Within r²SCAN, tetragonal La$_3$Pd$_{12}$Al in P4/mmm is found to have an E_above_hull of 29 meV/atom, a cohesive energy of 4.79 eV atom⁻¹, a DOS at the Fermi level of 0.31 per eV per atom, a band value of the electronic specific heat coefficient of 11.7 mJ/(mol K²) and a mass density of 10.17 g cm⁻³.
orthorhombic Mn$_2$Pt$_5$Al in Pbam was studied in r²SCAN, where its E_above_hull equals 0.0 meV/atom, its cohesive energy equals 5.57 eV atom⁻¹, its DOS at the Fermi level equals 0.32 per eV per atom, its band value of the electronic specific heat coefficient equals 5.92 mJ/(mol K²), its mass density equals 15.62 g cm⁻³ and its energy of formation including the spin-orbit interaction equals -0.735 eV atom⁻¹.
tetragonal Sc$_2$IrGa$_5$ in I4/mmm was studied in r²SCAN, where its E_above_hull equals 129 meV/atom, its cohesive energy equals 4.24 eV atom⁻¹, its DOS at the Fermi level equals 0.42 per eV per atom, its band value of the electronic specific heat coefficient equals 8.00 mJ/(mol K²), its mass density equals 8.08 g cm⁻³ and its energy of formation including the spin-orbit interaction equals -0.566 eV atom⁻¹.
Within r2SCAN+rVV10, monoclinic Ba$_4$PtCu in P2/m is found to have an E_above_hull of 67 meV/atom, a cohesive energy of 3.49 eV atom⁻¹, a DOS at the Fermi level of 0.78 per eV per atom, a band value of the electronic specific heat coefficient of 10.98 mJ/(mol K²), a mass density of 4.99 g cm⁻³ and an energy of formation including the spin-orbit interaction of -0.271 eV atom⁻¹.
Within r²SCAN, orthorhombic Ca$_3$Au$_4$Zn$_4$ in Immm is found to have an E_above_hull of 25 meV/atom, a cohesive energy of 2.94 eV atom⁻¹, a DOS at the Fermi level of 0.41 per eV per atom, a band value of the electronic specific heat coefficient of 10.6 mJ/(mol K²), a mass density of 8.36 g cm⁻³ and an energy of formation including the spin-orbit interaction of -0.607 eV atom⁻¹.
Within r²SCAN, hexagonal Hf$_3$FeAl$_3$Si$_2$ in P$\bar{6}$2m is found to have an E_above_hull of 60 meV/atom, a cohesive energy of 5.43 eV atom⁻¹, a DOS at the Fermi level of 0.55 per eV per atom, a band value of the electronic specific heat coefficient of 11.61 mJ/(mol K²), a mass density of 8.38 g cm⁻³ and an energy of formation including the spin-orbit interaction of -0.565 eV atom⁻¹.
orthorhombic Sr$_2$LaZn$_3$ in Cmmm was studied in r²SCAN, where its E_above_hull equals 41 meV/atom, its cohesive energy equals 2.22 eV atom⁻¹, its DOS at the Fermi level equals 0.65 per eV per atom, its band value of the electronic specific heat coefficient equals 9.18 mJ/(mol K²) and its mass density equals 5.00 g cm⁻³.
Co2NiPt3 in Cmmm was studied in r²SCAN, where its E_above_hull equals 1 meV/atom, its cohesive energy equals 5.33 eV atom⁻¹, its DOS at the Fermi level equals 0.75 per eV per atom, its band value of the electronic specific heat coefficient equals 10.56 mJ/(mol K²), its mass density equals 15.88 g cm⁻³ and its energy of formation including the spin-orbit interaction equals -0.130 eV atom⁻¹.
Within r²SCAN, HfCoGe in P-62m is found to have an E_above_hull of 57 meV/atom, a cohesive energy of 5.56 eV atom⁻¹, a DOS at the Fermi level of 0.05 per eV per atom, a band value of the electronic specific heat coefficient of 0.36 mJ/(mol K²), a mass density of 11.48 g cm⁻³ and an energy of formation including the spin-orbit interaction of -0.575 eV atom⁻¹.
Within r²SCAN, cubic ScCoRhSn in F$\bar{4}$3m is found to have an E_above_hull of 15 meV/atom, a cohesive energy of 5.03 eV atom⁻¹, a DOS at the Fermi level of 0.28 per eV per atom, a band value of the electronic specific heat coefficient of 2.64 mJ/(mol K²), a mass density of 8.50 g cm⁻³ and an energy of formation including the spin-orbit interaction of -0.665 eV atom⁻¹.
orthorhombic WMoNi$_4$ in Pmmm was studied in r²SCAN, where its E_above_hull equals 19 meV/atom, its cohesive energy equals 5.41 eV atom⁻¹, its DOS at the Fermi level equals 0.63 per eV per atom, its band value of the electronic specific heat coefficient equals 8.94 mJ/(mol K²), its mass density equals 11.8 g cm⁻³ and its energy of formation including the spin-orbit interaction equals -0.033 eV atom⁻¹.
Within r²SCAN, CaNi3Sn2 in P63/mmc is found to have an E_above_hull of 50 meV/atom, a cohesive energy of 4.07 eV atom⁻¹, a DOS at the Fermi level of 0.49 per eV per atom, a band value of the electronic specific heat coefficient of 6.84 mJ/(mol K²), a mass density of 6.86 g cm⁻³ and an energy of formation including the spin-orbit interaction of -0.307 eV atom⁻¹.
monoclinic Ba$_3$Cu$_2$Ga$_3$ in C2/m was studied in r²SCAN, where its E_above_hull equals 66 meV/atom, its cohesive energy equals 3.11 eV atom⁻¹, its DOS at the Fermi level equals 0.65 per eV per atom, its band value of the electronic specific heat coefficient equals 12.24 mJ/(mol K²) and its mass density equals 5.44 g cm⁻³.
Within r2SCAN+rVV10, Y4BCl6 in Pbam is found to have an E_above_hull of 0.0 meV/atom, a cohesive energy of 5.02 eV atom⁻¹, a DOS at the Fermi level of 0.33 per eV per atom, a band value of the electronic specific heat coefficient of 8.6 mJ/(mol K²) and a mass density of 3.12 g cm⁻³.
monoclinic La$_3$Ag$_4$Au$_2$ in C2/m was studied in r²SCAN, where its E_above_hull equals 34 meV/atom, its cohesive energy equals 3.86 eV atom⁻¹, its DOS at the Fermi level equals 0.79 per eV per atom, its band value of the electronic specific heat coefficient equals 16.65 mJ/(mol K²), its mass density equals 9.36 g cm⁻³ and its energy of formation including the spin-orbit interaction equals -0.521 eV atom⁻¹.
orthorhombic Fe$_3$RhPt$_4$ in Pmma was studied in r²SCAN, where its E_above_hull equals 28 meV/atom, its cohesive energy equals 5.55 eV atom⁻¹, its DOS at the Fermi level equals 0.61 per eV per atom, its band value of the electronic specific heat coefficient equals 11.52 mJ/(mol K²), its mass density equals 15.47 g cm⁻³ and its energy of formation including the spin-orbit interaction equals -0.268 eV atom⁻¹.
tetragonal Eu$_4$Cd$_2$TlPb in P4/mmm was studied in r²SCAN, where its E_above_hull equals 0.0 meV/atom, its cohesive energy equals 2.51 eV atom⁻¹, its DOS at the Fermi level equals 0.57 per eV per atom, its band value of the electronic specific heat coefficient equals 10.64 mJ/(mol K²), its mass density equals 8.42 g cm⁻³ and its energy of formation including the spin-orbit interaction equals -0.565 eV atom⁻¹.
Within r²SCAN, orthorhombic CuSn in Pnma is found to have an E_above_hull of 113 meV/atom, a cohesive energy of 3.46 eV atom⁻¹, a DOS at the Fermi level of 0.30 per eV per atom, a band value of the electronic specific heat coefficient of 1.42 mJ/(mol K²), a mass density of 8.13 g cm⁻³ and an energy of formation including the spin-orbit interaction of 0.116 eV atom⁻¹.
Within r2SCAN+rVV10, monoclinic Ag5AuTe4 in C2/m, monoclinic is found to have an E_above_hull of 72 meV/atom, a cohesive energy of 2.98 eV atom⁻¹, a DOS at the Fermi level of 0.31 per eV per atom, a band value of the electronic specific heat coefficient of 7.3 mJ/(mol K²), a mass density of 8.00 g cm⁻³ and an energy of formation including the spin-orbit interaction of -0.003 eV atom⁻¹.
orthorhombic HfV$_{14}$W in Cmmm was studied in r²SCAN, where its E_above_hull equals 57 meV/atom, its cohesive energy equals 4.95 eV atom⁻¹, its DOS at the Fermi level equals 1.25 per eV per atom, its band value of the electronic specific heat coefficient equals 47.0 mJ/(mol K²), its mass density equals 7.86 g cm⁻³ and its energy of formation including the spin-orbit interaction equals 0.037 eV atom⁻¹.
Within r²SCAN, ScNi2Cu in I4/mmm is found to have an E_above_hull of 82 meV/atom, a cohesive energy of 4.59 eV atom⁻¹, a DOS at the Fermi level of 0.33 per eV per atom, a band value of the electronic specific heat coefficient of 3.08 mJ/(mol K²) and a mass density of 7.30 g cm⁻³.
Within r²SCAN, triclinic AgAlSn in P$\bar{1}$ is found to have an E_above_hull of 134 meV/atom, a cohesive energy of 3.14 eV atom⁻¹, a DOS at the Fermi level of 0.36 per eV per atom, a band value of the electronic specific heat coefficient of 2.55 mJ/(mol K²), a mass density of 6.83 g cm⁻³ and an energy of formation including the spin-orbit interaction of 0.106 eV atom⁻¹.
Within r²SCAN, tetragonal Ti$_2$Cu$_2$Zn in I4/mmm is found to have an E_above_hull of 49 meV/atom, a cohesive energy of 3.86 eV atom⁻¹, a DOS at the Fermi level of 0.39 per eV per atom, a band value of the electronic specific heat coefficient of 4.60 mJ/(mol K²) and a mass density of 6.80 g cm⁻³.
Within r²SCAN, orthorhombic Y$_2$AlGe$_2$ in Immm is found to have an E_above_hull of 5 meV/atom, a cohesive energy of 4.74 eV atom⁻¹, a DOS at the Fermi level of 0.50 per eV per atom, a band value of the electronic specific heat coefficient of 5.85 mJ/(mol K²) and a mass density of 5.44 g cm⁻³.